Simulation summary

La2InGa in P4/mmm, (110) surface, 5.4 Å film by r2SCAN+rVV10+SOC → E_vac − E_F 2.90 eV
CaIrIn2 in Cmcm, (001) surface, 8.0 Å film by GAM → E_vac − E_F 3.61 eV